Simulation summary

We ran spin-polarised G0W0@HSE06 (with r2SCAN+U's spin-orbit coupling added) on Na<sub>3</sub>Mn<sub>2</sub>SbO<sub>6</sub> in C2/m (start: HSE06) and found that its HSE06+G0W0 band gap with spin-orbit coupling is 4.22 eV, its conduction band edge spin splitting (HSE06+G0W0 with SOC) is 0.00 eV and its HSE06+G0W0+SOC energy of the lowest empty d level relative to the conduction band minimum is 3.60 eV.